Within r2SCAN, hexagonal Zr2In [P63/mmc] is found to have an elastic constant (C11) of 177 GPa, an elastic constant (C12) of 95.9 GPa, an elastic constant (C13) of 48.6 GPa, an elastic constant (C33) of 200 GPa and an elastic constant (C44) of 49.7 GPa. Na4PbGe2S6 [C2] (at 300 K) was studied in r2SCAN, where its cubic forces at classical thermal displacements percent of harmonic equals 20, its four phonon percent of heat carrying phonons scattering equals 12 and its tunnelling percent of conductivity equals 28. Within r2SCAN, LiHg2PS4 [Pmn21] is found to have a formation energy of -0.5 eV/atom. monoclinic Cu2(PO4)F [C2/c] was studied in r2SCAN, where its Curie Weiss temperature equals -60 K. Within r2SCAN, trigonal RbAsSeO6 [P312] is found to have a distance to the next valence band of 0.01 eV. SrMoO3 [C2/m] was studied in r2SCAN+U, where its electron mass (along a) equals 0.41 m_e, its electron mass (normal to the ab plane) equals 4.7 m_e and its electron mass (along b) equals 30 m_e. Within r2SCAN with HSE06 band edges, an O vacancy defect (VO) in trigonal CaTiTeO6 [P312] (remark: further charges may be stable) is found to have a zero phonon line (electron capture at charge +1) of 2.20 eV, a relaxation energy (electron capture at charge +1) of 1.22 eV, a mean phonon energy (electron capture at charge +1) of 59 meV, a lower bound on the Huang Rhys factor (electron capture at charge +1) of 20.6, a classical barrier to nonradiative capture (electron capture at charge +1) of 0.20 eV and an emission peak if radiative (electron capture at charge +1) of 0.98 eV. PtGeS [P213] was studied in PBEsol, where its volume equals 17 Å³/atom. Within r2SCAN+rVV10 with HSE06 band edges, a Hg vacancy defect (VHg) in tetragonal ordered Hg0.5Cd0.5Te [P-4m2] (Δμ at the growth limit of lowest defect ΔH_f) is found to have a formation energy with Fermi level at valence band top (charge +4) of 2.17 eV, a formation energy with Fermi level at valence band top (charge +3) of 1.86 eV, a formation energy with Fermi level at valence band top (charge +2) of 1.62 eV, a formation energy with Fermi level at valence band top (charge 0) of 1.34 eV and a formation energy with Fermi level at valence band top (charge -2) of 1.85 eV. Within r2SCAN+rVV10 with HSE06 band edges, a C atom occupying an As lattice site (CAs) in rhombohedral HgIn4As4Se [R3m] (Wyckoff site 3a, (x, y, z) = (0, 0, 0.25), atomic chemical potentials minimizing the defect formation energy) is found to have a formation energy with Fermi level in mid gap of 3.27 eV. Within r2SCAN, tetragonal ScPd5P [P4/mmm] is found to have a formation energy of -0.8 eV/atom. Within r2SCAN+rVV10 with HSE06 band edges, orthorhombic CoGe2(201)/rhombohedral Cs2O(10-14) (remark: this method failed a lab check: a barrier's change between two metals on one substrate) is found to have an electron barrier of 1.22 eV and a hole barrier of 1.05 eV. rhombohedral Rb4Tb3NpS8 [R-3m] was studied in r2SCAN+rVV10, where its electron density of states mass equals 0.58 m_e, its effective density of conduction states at 300 K equals 1.1e+19 per cm³, its distance to the next conduction band of its spin equals 0.01 eV, its distance to the conduction bottom of the other spin equals 0.13 eV, its hole mass equals 2.1 m_e and its hole density of states mass equals 2.6 m_e. monoclinic La2Ni2Ru [C2/c] was studied in r2SCAN, where its mean Bader basin volume (La) equals 21.9 Å³, its mean Bader basin volume (Ni) equals 16.5 Å³ and its mean Bader basin volume (Ru) equals 22.5 Å³. tetragonal MgCo3Al2 [P4/mmm] was studied in r2SCAN, where its states at the Fermi level per eV per atom of its element (Co 3d) equals 0.46 and its states at the Fermi level per eV per atom of its element (Al 3p) equals 0.11. Holes in AgAsSe3F6 [C2/m] was studied in HSE06 + SOC, where its highest power factor over relaxation time (300 K) equals 5.7 ×10¹⁰ W/(m K² s), its highest power factor over relaxation time (600 K) equals 9.0 ×10¹⁰ W/(m K² s) and its highest power factor over relaxation time (900 K) equals 14 ×10¹⁰ W/(m K² s). Within r2SCAN, Ba2NdAlO5 [P21] is found to have an electronic permittivity of 3.71, an ionic permittivity of 18.5, a refractive index of 1.92, a birefringence of 0.053, a reflectance below the gap of 0.100 and an electronic polarisability of 17.1 Å³ per formula unit. monoclinic Cu2Al2S3O [Pm] was studied in r2SCAN, where its mean distance from O to its 4 nearest neighbours equals 1.991 Å and its mean distance from S to its 4 nearest neighbours equals 2.352 Å. melilite-type Pr2Be2GeO7 was studied in r2SCAN, where its highest phonon frequency equals 1010 cm-1, its highest longitudinal phonon frequency at gamma equals 1005 cm-1, its mean phonon frequency equals 429 cm-1, its Debye temperature of the mean phonon frequency equals 824 K, its widest phonon gap equals 67 cm-1 and its zero point energy equals 79.8 meV/atom. monoclinic CaBiO3 [P21/c] was studied in HSE06 + SOC, where its undoped Seebeck coefficient with scattering by density of states (900 K) equals -679 μV/K. orthorhombic RaBeCl4 [Pnna] was studied in r2SCAN+rVV10, where its mean Bader charge (Ra) equals 1.67 e, its mean Bader charge (Be) equals 1.73 e and its mean Bader charge (Cl) equals -0.85 e. Within r2SCAN+rVV10, a (11-20)-oriented surface of trigonal ZrNb5 [P-3m1] is found to have a surface energy of 2.3 J/m2. Within r2SCAN, orthorhombic Sc5Zr3 [Pmn21] is found to have an elastic constant (C11) of 127 GPa, an elastic constant (C12) of 39.6 GPa, an elastic constant (C13) of 38.7 GPa, an elastic constant (C22) of 118 GPa, an elastic constant (C23) of 46.2 GPa and an elastic constant (C33) of 128 GPa. Ta9S16 [P63mc] was studied in r2SCAN+rVV10, where its exfoliation energy equals 27.5 meV/Å² and its exfoliation energy without the dispersion term equals 6.4 meV/Å². Within r2SCAN+rVV10, trigonal TlMgInCl6 [P-31c] is found to have a hole mass (in the ab plane) of 1.4 m_e and a hole mass (along c) of 0.55 m_e. Within r2SCAN+rVV10, triclinic C8H6ClF3N2O4 [P-1] is found to have a formation energy of -0.4 eV/atom. monoclinic Sr3BiAs [P21/c] was studied in r2SCAN+rVV10, where its volume equals 36 Å³/atom. The Sn–Sn complex (SnGe–SnGe) in zinc-blende Si0.5Ge0.5 (ordered mixed crystal) was studied in HSE06 (remark: Sn_Ge–Sn_Ge(0) can rearrange into a lower defect), where its net spin moment (charge 0) equals 0 μB. Within r2SCAN, monoclinic InAl3AsSb3 [Cm] is found to have a lowest optical phonon at the zone centre (negative if imaginary) of 42.36 cm⁻¹. monoclinic Pd6AuSn [C2/m] was studied in r2SCAN, where its shear modulus equals 38.5 GPa, its Young's modulus equals 108 GPa, its Poisson ratio equals 0.40, its density equals 12.6 g/cm³, its hydrostatic bulk modulus equals 172 GPa and its universal anisotropy index equals 3.0. ZrRu5Ga4 [P4/mmm] was studied in r2SCAN (remark: metallic, and in good metals electrons carry most of the heat), where its bulk over shear modulus equals 2.22, its longitudinal sound speed equals 5.80 km/s, its transverse sound speed equals 3.08 km/s, its mean sound speed equals 3.44 km/s, its Debye temperature equals 422 K and its minimum lattice thermal conductivity equals 1.1 W/(m K). Within r2SCAN+rVV10, Pm-3m ScAl3(110) on I-42d CuGaTe2(110) (remark: this method failed a lab check: work of separation) is found to have a work of separation of 1.54 J/m².